DFT results

| Compound | Space group | Functional | Remark | Result |
|---|---|---|---|---|
| Ta$_{2}$W$_{3}$Ru$_{4}$ | P$\bar{3}$m1, #164 | MACE-MPA-0 (machine-learned potential) | - | unit-cell volume (9 atoms) 139.6 Å³ |
| LaPt2SbAs | P4/nmm | r2SCAN+SOC | - | unit cell volume 213.3 Å³; number of atoms in the cell 10; volume per atom 21.33 Å³ |
| ordered YSc$_{0.5}$In$_{0.5}$N$_{2}$ | I4/mmm, #139 | DFT-PBE | - | volume of the conventional unit cell (16 atoms) 218.0 Å³ |
| TlKCl$_{2}$ | R$\bar{3}$m, #166 | DFT-r2SCAN | - | volume of the unit cell (hexagonal axes, Z = 3) 386.3 Å³ |
| SrCa$_{8}$Sb$_{6}$ | R$\bar{3}$, #148 | r2SCAN+rVV10 | - | volume of the conventional unit cell (hexagonal axes, Z = 3) 1545 Å³ |
| Hf6Sb2As | P-62m | DFT-PBEsol | - | volume of the conventional unit cell 183.4 Å³; number of formula units Z 1 |
| PbNbS$_{2}$ | P$\bar{6}$m2, #187 | DFT-PBEsol | - | cell volume 85.20 Å³; number of formula units Z 1 |
| LiInOTe | Pmm2, #25 | DFT-r2SCAN | doubtful: it relaxed to a cell whose proportions differ from the given one's by over 8% | unit cell volume (4 atoms) 84.43 Å³ |
| Sr$_{3}$BrCl$_{5}$ | Amm2, #38 | optB88-vdW | - | unit cell volume (18 atoms) 481.9 Å³ |
| Ba$_{6}$FeCoC$_{8}$ | P$\bar{1}$, #2 | PET-OMat-S (machine-learned potential) | - | unit cell volume (16 atoms) 344.7 Å³ |
| Cu$_{2}$CoSnS$_{4}$ (copper cobalt tin sulphide) | Fmm2, #42 | DFT-PBE | - | volume of the conventional unit cell (Z = 4) 641.7 Å³ |
| InAl$_{5}$As$_{3}$P$_{3}$ | P3m1, #156 | DFT-HSE06 | - | conventional cell volume (Z = 1) 269.6 Å³ |
| In$_{2}$GaPSb$_{2}$ | P3m1, #156 | DFT-r2SCAN | - | unit cell volume 179.1 Å³; number of formula units Z 1 |
| ZrSi$_{4}$C$_{5}$ | R3m, #160 | DFT-r2SCAN | - | conventional cell volume (hexagonal axes) 344.5 Å³; number of atoms in the cell 30 |
| Rb$_{2}$CuInF$_{6}$ | Fm$\bar{3}$m, #225 | DFT-r2SCAN | - | conventional cell volume (Z = 4) 633.0 Å³; volume per atom 15.83 Å³ |
| Tl$_{2}$Ba$_{2}$GeSe$_{5}$ | P$\bar{1}$, #2 | DFT-r2SCAN | - | unit cell volume 1283 Å³; number of formula units Z 4 |